| Formula | Space group | Theory | Result |
|---|---|---|---|
| RbAuTeSe2 | C2/c, no. 15 | HSE12 | unit-cell volume 695.2 Å³; number of atoms in the cell 20; volume per atom 34.76 Å³ |
| cadmium copper oxide CdCuO2 | R3m, no. 160 | MACE-MPA-0 (machine-learned potential) | conventional cell volume (hexagonal axes) 170.8 Å³; number of formula units Z 3; volume per atom 14.24 Å³ |
| EuLa2Ga3 | P4/mmm | PET-OMat-S (machine-learned potential) | cell volume 160.4 Å³; number of atoms in the cell 6 |
| Bi2Te2Se | C2/m, no. 12 | HSE06+D3(BJ) | volume of the conventional unit cell 305.8 Å³; number of formula units Z 2 |